Simulation summary

orthorhombic Ti2O3 (space group Cmcm), wavelength: 633, thickness: 10 by r2SCAN+rVV10 => 633 nm reflectivity 43 %, plasmonic quality factor −ε1/ε2 at 633 nm 0.00, color coordinate L* 70, CIELAB a* -7, b* 18, CIELAB chroma 19
rhombohedral Cu3Se8 (space group R-3) by r2SCAN meta-GGA => 633 nm reflectivity 21 %, plasmonic quality factor −ε1/ε2 at 633 nm 0.00, reflectance difference between polarizations at 633 nm 9 points